Compound & Symmetry & Functional & Magnetic anisotropy constant K [MJ/m³] & Magnetocrystalline anisotropy energy [meV per magnetic atom] \\
\hline
orthorhombic MgCoP & Pnma, No. 62 & r2SCAN+SOC & 0.21 & 0.051 \\